First-principles data

At the r2SCAN level, SrIrGe3 in I4mm (remark: metallic, and in good metals electrons carry most of the heat) shows an electronic thermal conductivity by Wiedemann Franz at 300 K of 26 W/(m K), a bulk over shear modulus of 2.06, a longitudinal sound speed of 4.37 km/s, a transverse sound speed of 2.37 km/s, a mean sound speed of 2.65 km/s, a Debye temperature of 289 K and a minimum lattice thermal conductivity of 0.68 W/(m K).
According to r2SCAN, intermetallic CrZn8 in I4/mmm, #139 has a site moments (Cr) of 3.43 μB.
According to r2SCAN with hybrid band edges, amorphous Ta0.9Sm0.1O2.4 on GaN (remark: a learned potential made the glass; 4f levels left out) has a hole barrier of 1.295 eV.
According to r2SCAN+U, Ca2MnGeO6 in P21/c (at 600 K) has a frequency below which heat is carried (50%) of 91 cm-1 and a frequency below which heat is carried (90%) of 281 cm-1.
At the PBEsol level, Ba2Ir2Al7Cd in P2/m shows a lowest optical phonon at the zone centre (negative if imaginary) of 57.36 cm⁻¹.
According to HSE06 with spin–orbit coupling, BaTe2 in Pnma has a undoped conductivity over relaxation time (a, 600 K) of 0.0048 ×10¹⁸ per Ω m s, a undoped conductivity over relaxation time (a, 900 K) of 0.085 ×10¹⁸ per Ω m s, a undoped conductivity over relaxation time (b, 600 K) of 0.016 ×10¹⁸ per Ω m s, a undoped conductivity over relaxation time (b, 900 K) of 0.30 ×10¹⁸ per Ω m s, a undoped conductivity over relaxation time (c, 600 K) of 0.0023 ×10¹⁸ per Ω m s and a undoped conductivity over relaxation time (c, 900 K) of 0.039 ×10¹⁸ per Ω m s.
At the r2SCAN+rVV10 level, SrHfBr6 (strontium hafnium bromide) in C2/m, #12 shows an electron mass (at 2° from [101]) of 0.87 m_e, an electron mass (along b) of 1.4 m_e and an electron mass (at 4° from [10−1]) of 6.6 m_e.
According to r2SCAN, ZnTaNbO6 (zinc tantalum niobium oxide) in P2_12_12, #18 has a bulk over shear modulus of 2.30, a longitudinal sound speed of 6.03 km/s, a transverse sound speed of 3.17 km/s, a mean sound speed of 3.54 km/s, a Debye temperature of 469 K and a minimum lattice thermal conductivity of 1.4 W/(m K).